Computed values

Within r²SCAN+rVV10, tin vanadium bromide (SnV2Br6) [P312] is found to have a volume of 28.7 Å³ per atom.